| Formula | Symmetry | Theory | Net magnetic moment [μB/formula unit] |
|---|---|---|---|
| K3Au2Hg | No. 63 | r²SCAN+rVV10 | 0.00 |